Computed values

Within RPA@r2SCAN, trigonal calcium manganese fluoride (CaMnF6) [P312] is found to have an energy difference ΔE with respect to the R-3 phase of 3.96 meV atom⁻¹.